First-principles data

BaCaBi3(110) slab [Pnna, no. 52] | r2SCAN (remark: on (110), N next to Ba and Ca, H to Ba and Bi) | kinetic barrier to dissociation of surface-bound NH3 with the r2SCAN meta-GGA: 1.24 eV | r²SCAN barrier height Eb for dissociative chemisorption of gaseous NH3: 0.39 eV | ETS for NH3 dissociation in r2SCAN: 0.389 eV